DFT results

We ran r2SCAN meta-GGA on orthorhombic CdZnO2 (cadmium zinc oxide) (No. 36) and found that its mean atomic volume is 13 Å^3/atom.
When a film of LiPd(10-11) on KO(110), coincidence cell 3 is calculated with r2SCAN+rVV10, the shortest nearest-neighbor distance across the interface is 1.84 Å and the interface dipole potential step ΔV is 2.71 eV.